crystal  space group  system  theory  remark  result
CuAuS₄  #13  -  r²SCAN  -  single-crystal elastic constant C11 121 GPa; single-crystal elastic constant C12 41.0 GPa; single-crystal elastic constant C13 40.1 GPa; single-crystal elastic constant C22 47.0 GPa; single-crystal elastic constant C23 40.3 GPa; single-crystal elastic constant C33 140 GPa
UPt₄Au  #216  -  r²SCAN  -  Pt–Pt nearest-neighbor distance 2.65 Å; NN Pt–Au separation 3.12 Å; NN U–Pt separation 3.13 Å
delafossite CuAlO₂  #166  ε_biax = +1% in the (101̄0) plane  HSE06+BSE  doubtful: the reference from which the result counts may be unsound  ground-state direct-exciton binding energy 0.646 eV
Ca2MnVO7  Cm  -  r2SCAN+U and HSE06  -  single-crystal elastic constant C44 46.1 GPa; single-crystal elastic constant C55 44.4 GPa; single-crystal elastic constant C66 31.1 GPa; single-crystal elastic constant C15 -5.6 GPa; single-crystal elastic constant C25 23.5 GPa; single-crystal elastic constant C35 6.1 GPa
film of cubic HfN (100) on tetragonal PdSe (001)  -  -  r2SCAN+rVV10  this method failed a lab check: work of separation  interface separation energy 2.34 J/m²
hexagonal Ru (101̄1)/cubic BAs (110) contact  -  -  r2SCAN+rVV10 with HSE06 band edges  this method failed a lab check: a barrier's change between two metals on one substrate  n-SBH 1.24 eV; p-SBH 0.511 eV
LaPdAuSn₂  #11  -  r²SCAN  -  bare Drude plasma energy 4.27 eV; minimum unscreened plasma energy over polarizations 3.72 eV; lowest plasmon energy ħω_pl 12.21 eV; LSPR quality factor −ε′/ε″ (λ = 633 nm) 0.16; solar absorptivity of the opaque material 41 %; T_vis of a 10 nm film 28 %
TiPd₄Al₅  #123  calculated at 600 K  r²SCAN  -  third- to second-order force ratio F_3/F_2 in percent at classical thermal displacements 29; percent of heat-carrying phonon scattering due to four-phonon processes 32; Wigner coherence term as a percentage of total κ_L 13
BaLa₅Ir₃  #12  -  r²SCAN  -  volume per atom 35.4 Å³/atom
film of hexagonal TaS₂ (0001) on rhombohedral NaHF₂ (011̄2)  -  -  r2SCAN+rVV10  -  d_min (film–substrate) 3.02 Å; interfacial dipole shift -0.00676 eV
PbCdSeTe  #10  -  PET-OMat-S (machine-learned potential)  -  lowest zone-center optical phonon frequency (negative if imaginary) -48.39 1/cm
Mg₂PdSn₂  #12  -  r²SCAN  -  V_zz at the Pd nucleus -4.19 ×10²¹ V/m²; EFG asymmetry parameter η at the Pd site 0.05; magnitude of the Pd quadrupole coupling constant 66.9 MHz; highest zero-field quadrupole resonance frequency of the Pd nuclei 20.1 MHz
YOI  R-3m  +2.4% biaxial strain in the (0001) plane, other dimensions held  r2SCAN+D3(BJ)  -  hole effective mass (harmonic mean over directions) 0.827 m0; strain-induced change in total energy 11.15 meV atom⁻¹; mean biaxial stress (tension positive) 3.103 GPa
TlGd(CO₃)₂  #15  -  r2SCAN shifted to the HSE06 gap  -  E_onset (direct absorption, α = 1/μm) 6.11 eV; computed E_onset − E_g 0.41 eV; E_onset (direct absorption, α = 10/μm) 6.87 eV; 589 nm absorption coefficient due to k-conserving transitions 0.00 per μm; limiting efficiency of a 0.5-micrometre-thick solar cell based on the direct absorption spectrum 0.0 %
ZrCu₃  #14  treated as non-magnetic  r²SCAN  -  volume per atom 14.1 Å³/atom
CuGaSnS₄  #82  -  r²SCAN  -  single-crystal elastic constant C16 1.0 GPa